Simulation summary

At the r2SCAN+rVV10, for the best-conducting or the mean polarisation level, AcTeSe (P4/nmm) shows an energy of the first plasmon for the polarisation of highest conductivity or averaged over polarisations of 2.31 eV.